Q: What does r2SCAN give for a neutral O monovacancy in Ba7BiSb2O2 (space group I4/mmm) (24-atom cell)?
A: The density of states within about 0.4 eV of the Fermi level is 0.670 states/eV per atom.